DFT results

Al1 F6 K1 Rb2 (No. 164) was studied in hybrid DFT (HSE06), where its total spin moment equals 0.00 μB/formula unit.
Ca1 Te3 (No. 152) was studied in DFT (r2SCAN), where its net magnetic moment per formula unit equals 0.00 μB.